## NaBO2 in I-42d
HSE06 results
calculated least direct gap: 8.38 eV
density: 3.24 g/cm³
experiment: NaBO2 (hexagonal, R-3c): density = 2.464 g/cm³

## Rb3Y2US6 in No. 12
r2SCAN+rVV10 results
calculated least direct gap: 0.16 eV
calculated band gap with spin-orbit coupling: 0.00 eV

## C7H10N2O6 in No. 15
HSE06 results
calculated least direct gap: 6.39 eV
calculated band gap with spin-orbit coupling: 6.34 eV

## Mn8O10Cl3 in No. 1
HSE06 results
calculated least direct gap: 2.51 eV

## BiScSe3 in No. 160
HSE06 results
calculated least direct gap: 1.62 eV
calculated band gap with spin-orbit coupling: 0.65 eV
calculated least direct gap with spin-orbit coupling: 0.65 eV

## GaP
HSE06+D3 results
calculated least direct gap: 3.03 eV
density: 4.24 g/cm³
energy above competing phases: -406 meV/atom
experiment: smallest direct gap = 2.89 eV, density = 4.14 g/cm³

## Rb3InV2O8 in No. 164
HSE06 results
calculated least direct gap: 5.08 eV
calculated band gap with spin-orbit coupling: 5.08 eV

## ErCrTeO6 in No. 163
HSE06 results
remark: 4f levels left out
calculated least direct gap: 4.77 eV

## zincblende CdSe in No. 216
HSE06+D3 results
calculated least direct gap: 1.58 eV
calculated band gap with spin-orbit coupling: 1.45 eV
density: 5.73 g/cm³
energy above competing phases: -348 meV/atom
experiment: band gap = 1.7 eV (sphalerite, 300 K, direct), density = 5.66 g/cm³ (zinc blende)

## KMgAlH6 in No. 149
HSE06 results
calculated least direct gap: 4.19 eV
calculated band gap with spin-orbit coupling: 4.17 eV

## Cs2LiInP2 in No. 72
HSE06 results
calculated least direct gap: 1.97 eV
calculated band gap with spin-orbit coupling: 1.89 eV

## AgCuAl2O4 in P-6m2
HSE06 results
calculated least direct gap: 3.38 eV

## BaCuO2 in No. 194
r2SCAN+U results
calculated least direct gap: 0.53 eV

## SrCdBiF in No. 129
HSE06 results
calculated least direct gap: 1.04 eV
calculated band gap with spin-orbit coupling: 0.40 eV
calculated least direct gap with spin-orbit coupling: 0.43 eV

## Zn4OF6 in P42/nmc
HSE06 results
calculated least direct gap: 5.27 eV
calculated band gap with spin-orbit coupling: 5.18 eV

## K6CdTl6Pb6 in No. 148
HSE06 results
calculated least direct gap: 0.73 eV
calculated band gap with spin-orbit coupling: 0.45 eV